Computed values

Crystal; Space group; Functional; Result
Ti-Ru-Al compound Ti₄Ru₃Al; No. 47; MACE-MPA-0 (machine-learned potential); "volume of the conventional unit cell 118.2 Å³; number of formula units Z 1"
V-Cr compound V₄Cr; No. 166; r2SCAN meta-GGA; volume of the conventional unit cell (hexagonal axes, Z = 3) 192.0 Å³
Mg₃TeO₆ (magnesium orthotellurate); No. 146; r2SCAN meta-GGA; "cell volume V (hexagonal axes, Z = 3) 317.4 Å³; volume per atom 10.58 Å³"
manganese iron tin germanide MnFe₅Sn₂Ge₂; No. 8; MACE-MPA-0 (machine-learned potential); "unit cell volume 301.5 Å³; number of formula units Z 2"
NaBiTe2; R-3m; GAM; "unit-cell volume (hexagonal axes) 434.3 Å³; number of atoms in the cell 12"
sodium copper zirconium telluride Na₂Cu₂ZrTe₄; No. 12; MACE-MPA-0 (machine-learned potential); "unit cell volume 469.7 Å³; number of formula units Z 2"
Co-Pt-Ni compound CoPtNi; No. 156; DFT (PBEsol); "unit-cell volume 36.88 Å³; number of formula units Z 1"
C₃Mo₄Si; No. 25; TPSS; "unit cell volume 92.61 Å³; number of atoms in the cell 8"
Mg-Pt-Al compound MgPt₂Al; No. 123; SevenNet-l3i5 (machine-learned potential); "unit cell volume 61.12 Å³; number of atoms in the cell 4"
lithium protactinium uranium oxide LiPaUO₆; No. 12; r2SCAN meta-GGA; "unit cell volume 448.2 Å³; number of atoms in the cell 36; volume per atom 12.45 Å³"
hafnium niobium nitride HfNb₃N₄; No. 139; r2SCAN+D3(BJ); "cell volume V 173.3 Å³; number of atoms in the cell 16"
lanthanum manganese iron sulfide La₃MnFeS₇; No. 173; r2SCAN meta-GGA; conventional cell volume (Z = 2) 549.1 Å³
K-Ba-Sn compound KBaSn₄; No. 164; r2SCAN meta-GGA; volume of the unit cell (Z = 1) 218.5 Å³
ordered Ga₀.₅Al₀.₅As₀.₅Sb₀.₅; No. 160; DFT (PBEsol); "unit cell volume (hexagonal axes) 311.8 Å³; number of atoms in the cell 12"
CsPO₃ (cesium metaphosphate); No. 62; r2SCAN meta-GGA; "unit cell volume 396.4 Å³; number of atoms in the cell 20"
Pt-Ni-Zn compound PtNi₆Zn₂; No. 12; r2SCAN meta-GGA; "unit cell volume 208.8 Å³; number of atoms in the cell 18; volume per atom 11.60 Å³"
Y-Pt compound YPt₅; No. 65; r2SCAN meta-GGA; unit cell volume (12 atoms) 199.4 Å³
calcium bismuth chromium oxide CaBiCrO₅; No. 14; r2SCAN+U; "unit cell volume 507.8 Å³; number of atoms in the cell 32; volume per atom 15.87 Å³"
MgZr2H6; P-3m1; r2SCAN meta-GGA; "unit cell volume 162.4 Å³; number of atoms in the cell 18"
niobium tungsten sulfide NbW₂S₄; No. 12; r2SCAN+D3(BJ); "unit cell volume 229.1 Å³; number of atoms in the cell 14"
Ir8AgPtCu2; Imm2; HSE06 hybrid DFT; cell volume V (Z = 2) 336.8 Å³
Ruddlesden-Popper FeO₄Sr₂; -; r2SCAN+U; "unit cell volume 184.8 Å³; number of atoms in the cell 14; volume per atom 13.20 Å³"
cubic PZO; No. 221; CHGNet 0.3.0 (machine-learned potential); "cell volume 74.66 Å³; number of formula units Z 1; volume per atom 14.93 Å³"
AlAs₂Ga₂Sb; No. 119; PET-OMAD-S (machine-learned potential); "conventional cell volume 295.5 Å³; number of atoms in the cell 12"
thallium lead silicide Tl₅PbSi₃; No. 160; r2SCAN meta-GGA; "volume of the unit cell (hexagonal axes) 796.5 Å³; number of atoms in the cell 27"
I₃NbSe; No. 15; r2SCAN+rVV10; cell volume V (40 atoms) 1352 Å³
barium nickel silicide Ba₂NiSi₃; No. 25; MS-PBEl; unit cell volume (Z = 1) 148.4 Å³
Zr2Ta3Ge4; P21/c; r2SCAN+rVV10; "volume of the unit cell 310.5 Å³; number of formula units Z 2"
Co₂O₇PV; No. 8; r2SCAN+U; "volume of the unit cell 249.9 Å³; number of atoms in the cell 22"
Ga₃Mo₃Nb₃ScTi₂; No. 35; r2SCAN+SOC; cell volume V (24 atoms) 397.0 Å³
barium gold zinc silicide BaAuZn₂Si; No. 107; HSE06 hybrid DFT; unit cell volume (10 atoms) 217.6 Å³
cesium lithium hafnium fluoride CsLiHfF₆; No. 149; r2SCAN meta-GGA; "volume of the conventional unit cell 166.7 Å³; number of formula units Z 1"